r2SCAN+U gives Rb₄CuHg₃F₁₂ (space group I4/mmm, no. 139) a μ_Cu of 0.79 Bohr magnetons.

r²SCAN predicts that ScRu₂ (space group Fd3̄m, no. 227) has a μ_Sc of -0.07 Bohr magnetons and a μ_Ru of 0.20 Bohr magnetons.

r²SCAN gives Ba2SrReO6 (space group R-3) a μ_Re of 0.44 Bohr magnetons.

r2SCAN+U predicts that Ba₃LaFe₂O₉ (space group P3̄m1, no. 164) has a μ_Fe of 3.26 Bohr magnetons.

r²SCAN predicts that LiPaAsO (space group P4/nmm) has a μ_Pa of 0.73 Bohr magnetons, a μ_As of -0.05 Bohr magnetons and a μ_O of -0.03 Bohr magnetons.

r²SCAN gives FePt₂Cu (space group R3̄m, no. 166) a μ_Fe of 3.21 Bohr magnetons and a μ_Pt of 0.24 Bohr magnetons.

r2SCAN+U+rVV10 gives VHI4 (space group C2/c) a μ_V of 2.03 Bohr magnetons.

r²SCAN predicts that Fe₆Ni₅Zn (space group Cmmm, no. 65) has a μ_Zn of -0.07 Bohr magnetons.

r²SCAN gives Ni4Pt5 (space group I4/mmm) a μ_Ni of 0.99 Bohr magnetons.

r²SCAN predicts that Ca₅Zn₂Ga (space group I4/mcm, no. 140) has a μ_Ga of -0.09 Bohr magnetons.

r²SCAN gives Li₂CdIrF₈ (space group Cmmm, no. 65) a μ_Ir of 0.50 Bohr magnetons.

r²SCAN gives MnCo5Ge3 (space group P63/mcm) a μ_Mn of 3.39 Bohr magnetons and a μ_Ge of -0.03 Bohr magnetons.

r²SCAN predicts that Zr₄Mn₇Ge₆ (space group Im3̄m, no. 229) has a μ_Zr of -0.25 Bohr magnetons and a μ_Ge of -0.05 Bohr magnetons.

r²SCAN predicts that WCrFeAl (space group F4̄3m, no. 216) has a μ_W of -0.17 Bohr magnetons.

r²SCAN predicts that Ag₆CrF₁₂ (space group R3̄, no. 148) has a μ_Ag of -0.28 Bohr magnetons and a μ_Cr of 2.15 Bohr magnetons.

r2SCAN+rVV10 gives C12H14N4NiO6 (space group P-1) a μ_Ni of 1.66 Bohr magnetons.

r²SCAN gives Co₂Ni₄Pd₃ (space group C2/m, no. 12) a μ_Co of 2.13 Bohr magnetons.

r2SCAN+rVV10 gives CaYSb (space group I4/mmm, no. 139) a μ_Ca of 0.07 Bohr magnetons and a μ_Y of 0.18 Bohr magnetons.

r2SCAN+U predicts that RbLi2PuCl6 (space group R-3) has a μ_Pu of 4.72 Bohr magnetons.

r²SCAN gives Sc2Co3Ru (space group R-3m) a μ_Sc of -0.37 Bohr magnetons, a μ_Co of 1.71 Bohr magnetons and a μ_Ru of 0.90 Bohr magnetons.

r2SCAN+U gives NaAgFeF₆ (space group P4₂nm, no. 102) a μ_Ag of -0.56 Bohr magnetons and a μ_Fe of 4.02 Bohr magnetons.

r2SCAN+rVV10 predicts that NaAg₂IrCl₈ (space group P2/m, no. 10) has a μ_Ag of 0.26 Bohr magnetons and a μ_Ir of 0.38 Bohr magnetons.

r²SCAN predicts that Na₂CdRh₂O₆ (space group C2/m, no. 12) has a μ_Rh of 0.49 Bohr magnetons.

r²SCAN gives CuHfF₆ (space group Fm3̄m, no. 225) a μ_Cu of 0.82 Bohr magnetons.